First-principles data

Tl2Sn2S3 [C2/c, monoclinic] was studied in r2SCAN, where its unit cell volume equals 802.8 Å³ and its number of atoms in the cell equals 28.